ordered KLiSe0.5Te0.5 (space group P4mm, #99); r²SCAN; conventional cell volume (6 atoms): 163.0 Å³
TaLi3S4 (space group P-43m, #215); HSE06; conventional cell volume (8 atoms): 225.7 Å³
B1 ZnSe; PW91; conventional cell volume: 153.7 Å³; number of atoms in the cell: 8; volume per atom: 19.21 Å³
MAX-phase InZr2N; r²SCAN; conventional cell volume (8 atoms): 139.8 Å³; volume per atom: 17.47 Å³
Cu3Se2 (space group R32, #155); r²SCAN; conventional cell volume (hexagonal axes, 15 atoms): 252.6 Å³; volume per atom: 16.84 Å³
monoclinic VAg3O4; PBE; conventional cell volume (Z = 4): 489.7 Å³
stannite SnHgCu2S4; SevenNet-l3i5+D3(BJ) (machine-learned potential); conventional cell volume: 337.4 Å³; number of formula units Z: 2
SrSnS2 (space group R-3m); LDA; conventional cell volume (hexagonal axes, 12 atoms): 301.4 Å³
AgBaSb (space group P-6m2, #187); r²SCAN; conventional cell volume: 96.19 Å³; number of atoms in the cell: 3; volume per atom: 32.06 Å³
SnTiSe4 (space group Imma, #74); PET-MAD-S 1.6 (machine-learned potential); conventional cell volume (24 atoms): 598.0 Å³
ordered InTe0.5Se0.5 (space group P-3m1, #164); PET-OMAD-S+D3(BJ) (machine-learned potential); conventional cell volume: 240.9 Å³; number of atoms in the cell: 8
YZnGa (space group P63mc); r²SCAN; conventional cell volume: 119.7 Å³; number of atoms in the cell: 6
LiCeBi2 (space group P4/nmm); r2SCAN+rVV10; conventional cell volume (Z = 2): 220.6 Å³
SnNiPd (space group P21/m, #11); MACE-MPA-0 (machine-learned potential); conventional cell volume: 95.54 Å³; number of formula units Z: 2; volume per atom: 15.92 Å³
W5Si3-type Cr5Si3; PBE; conventional cell volume: 376.6 Å³; number of atoms in the cell: 32; volume per atom: 11.77 Å³
Ga4InN5 (space group R3m, #160); PBEsol; conventional cell volume (hexagonal axes): 364.8 Å³; number of formula units Z: 3
SiZr2TiO8 (space group I-4); WC; conventional cell volume (Z = 2): 246.1 Å³; volume per atom: 10.26 Å³
Hf5BN3 (space group P3m1, #156); r²SCAN; conventional cell volume (9 atoms): 121.0 Å³
Zr6CN5 (space group C2/m, #12); PBE; conventional cell volume (Z = 2): 295.1 Å³
L11 PdPt; PBE; conventional cell volume (hexagonal axes): 92.47 Å³; number of atoms in the cell: 6
As2Te2S (space group R-3m, #166); r2SCAN+rVV10; conventional cell volume (hexagonal axes): 385.7 Å³; number of atoms in the cell: 15
Li2CrF6 (space group P42/mnm); PET-OMat-S (machine-learned potential); conventional cell volume (18 atoms): 195.1 Å³
YNaS2 (space group R-3m, #166); r²SCAN; conventional cell volume (hexagonal axes): 270.8 Å³; number of atoms in the cell: 12
Zr4CN3 (space group C2/m, #12); PBEsol; conventional cell volume (Z = 2): 192.8 Å³; volume per atom: 12.05 Å³
AsSF (space group P21/m, #11); r2SCAN+rVV10; conventional cell volume (Z = 2): 123.6 Å³
Nb5TaN6 (space group Amm2, #38); PET-OMat-S (machine-learned potential); conventional cell volume (Z = 2): 266.0 Å³; volume per atom: 11.08 Å³
ZnAg2Pt6 (space group Fmmm, #69); MACE-MPA-0 (machine-learned potential); conventional cell volume (Z = 4): 568.9 Å³
Sn2InNi3 (space group R32, #155); BEEF-vdW; conventional cell volume (hexagonal axes, 36 atoms): 649.7 Å³
GaCuPdBa (space group R3m, #160); SCAN+rVV10; conventional cell volume (hexagonal axes): 273.0 Å³; number of formula units Z: 3
ordered Hf0.5Zr0.5SiS (space group Imma, #74); BLYP; conventional cell volume (24 atoms): 430.8 Å³
Mo2InN3 (space group P21, #4); r2SCAN+rVV10; conventional cell volume (24 atoms): 300.5 Å³
ReOCl3 (space group P42/mnm, #136); r2SCAN+rVV10; conventional cell volume: 425.2 Å³; number of atoms in the cell: 20; volume per atom: 21.26 Å³